Calculated properties

MgIr2B2 (space group Fddd) by r²SCAN => shear modulus 55.7 GPa, Young's modulus 152 GPa, Poisson ratio 0.36, density 10.4 g/cm³, hydrostatic bulk modulus 172 GPa, universal anisotropy index 3.0
Tb(SeO3)Br (space group No. 62) by r2SCAN+rVV10 => shear modulus 20 GPa, Young's modulus 53 GPa
Sr4AuGa3 (space group Pmm2) by r²SCAN => shear modulus 15.5 GPa, Young's modulus 40.3 GPa, Poisson ratio 0.30, density 5.10 g/cm³, hydrostatic bulk modulus 33.9 GPa, universal anisotropy index 0.64
Hf4AlC2Sb (space group P-6m2) by r²SCAN => shear modulus 90.2 GPa, Young's modulus 225 GPa, Poisson ratio 0.24, density 10.9 g/cm³, hydrostatic bulk modulus 146 GPa, universal anisotropy index 0.13
NbRhIrPt (space group No. 47) by r²SCAN => shear modulus 159 GPa, Young's modulus 405 GPa, Poisson ratio 0.27, density 16.2 g/cm³, hydrostatic bulk modulus 297 GPa, universal anisotropy index 0.22
BaLaAu3 (space group No. 63) by r²SCAN => shear modulus 19.7 GPa, Young's modulus 53.1 GPa, Poisson ratio 0.34, density 10.2 g/cm³, hydrostatic bulk modulus 55.4 GPa, universal anisotropy index 0.56
Zr3IrPd (space group No. 63) by r²SCAN => shear modulus 37.8 GPa, Young's modulus 104 GPa, Poisson ratio 0.38, density 9.96 g/cm³, hydrostatic bulk modulus 147 GPa, universal anisotropy index 0.14
Ti5ON4 (space group Immm) by r²SCAN => shear modulus 173 GPa, Young's modulus 430 GPa, Poisson ratio 0.24, density 5.42 g/cm³, hydrostatic bulk modulus 280 GPa, universal anisotropy index 0.25
GeSb4Se7 (space group P-3m1) by r2SCAN+rVV10 => shear modulus 24 GPa, Young's modulus 60 GPa
C5H15Cl2NPW (space group No. 2) by r2SCAN+rVV10 => shear modulus 5.3 GPa, Young's modulus 13.9 GPa, Poisson ratio 0.30, density 2.35 g/cm³, hydrostatic bulk modulus 11.6 GPa, universal anisotropy index 2.5
Ta2PtSe7 (space group No. 12) by r2SCAN+rVV10 => shear modulus 24 GPa, Young's modulus 59 GPa
Ru4RhAl5 (space group No. 123) by r²SCAN => shear modulus 118 GPa, Young's modulus 301 GPa, Poisson ratio 0.27, density 8.05 g/cm³, hydrostatic bulk modulus 221 GPa, universal anisotropy index 0.08
CaLaIrGa (space group No. 38) by r²SCAN => shear modulus 26.1 GPa, Young's modulus 68.5 GPa, Poisson ratio 0.31, density 7.36 g/cm³, hydrostatic bulk modulus 60.6 GPa, universal anisotropy index 0.23
NaLi3Sr2Cd12 (space group No. 187) by r²SCAN => shear modulus 20 GPa, Young's modulus 51 GPa
ZrCoNiIn (space group F-43m) by r²SCAN => shear modulus 80.8 GPa, Young's modulus 205 GPa, Poisson ratio 0.27, density 8.60 g/cm³, hydrostatic bulk modulus 146 GPa, universal anisotropy index 0.36
Pd5PtCu4 (space group P4/mmm) by r²SCAN => shear modulus 49.7 GPa, Young's modulus 137 GPa, Poisson ratio 0.38, density 12 g/cm³, hydrostatic bulk modulus 184 GPa, universal anisotropy index 3.7